Calculated properties

Crystal  Space group  Functional  Result
Mo$_{4}$GaCP$_{2}$  P$\bar{3}$m1  SevenNet-0 (machine-learned potential)  unit cell volume 113.5 Å³; number of formula units Z 1; volume per atom 14.19 Å³
ZrWCSi  R3m  MACE-MPA-0 (machine-learned potential)  cell volume V (hexagonal axes) 170.7 Å³; number of atoms in the cell 12
MgGeO$_{2}$  P4mm  rev-vdW-DF2  cell volume 62.15 Å³; number of atoms in the cell 4; volume per atom 15.54 Å³
Ni2AuSn  Fm-3m  AM05  cell volume (Z = 4) 226.4 Å³
L21 MgNi$_{2}$Sb  -  r2SCAN+rVV10  unit cell volume (Z = 4) 225.9 Å³; volume per atom 14.12 Å³
CaCu5-type GdCu$_{5}$  -  r2SCAN  unit cell volume 88.08 Å³; number of atoms in the cell 6
GeSc$_{2}$S$_{4}$  I$\bar{4}$m2  LDA  unit cell volume (Z = 2) 270.5 Å³; volume per atom 19.32 Å³
CsNaSiO3  R3m  r2SCAN  cell volume (hexagonal axes) 1118 Å³; number of formula units Z 9; volume per atom 20.71 Å³
NiHAsO4·H2O  Cmc21  r2SCAN+U  unit cell volume (40 atoms) 443.2 Å³
Sn4S2TeSe  Pm  r2SCAN+rVV10  unit cell volume 219.7 Å³; number of formula units Z 1
Ag$_{2}$TaNbS$_{6}$  Pmc2$_{1}$  rev-vdW-DF2  unit-cell volume 443.4 Å³; number of formula units Z 2; volume per atom 22.17 Å³
Li$_{2}$NiTiS$_{4}$  P2/m  PET-OMat-S (machine-learned potential)  unit cell volume 127.5 Å³; number of atoms in the cell 8
Ba$_{4}$MnO$_{5}$  Cmc2$_{1}$  r2SCAN+U  unit cell volume (40 atoms) 792.0 Å³
Sr$_{2}$Y$_{2}$O$_{5}$  C2/m  MACE-MPA-0 (machine-learned potential)  volume of the unit cell (18 atoms) 296.7 Å³; volume per atom 16.48 Å³
Mo$_{5}$Ru$_{3}$  Cmmm  r2SCAN  cell volume V 239.7 Å³; number of formula units Z 2
La$_{2}$CdSi$_{2}$  Immm  vdW-DF-cx  volume of the conventional unit cell 241.2 Å³; number of atoms in the cell 10